Computed values

1. monoclinic MoTeSe (P21/c): rev-vdW-DF2 interlayer slip barrier per unit area 0.70 meV/Å², sliding energy barrier (higher value if there are two interlayer gaps) 0.70 meV/Å²
2. hexagonal TiSe(10-10) on top of InSe(0001) (P63/mmc): r2SCAN+rVV10 with HSE06 band edges (remark: this method failed a lab check: a barrier's change between two metals on one substrate) electron injection barrier -0.359 eV, hole injection barrier 1.48 eV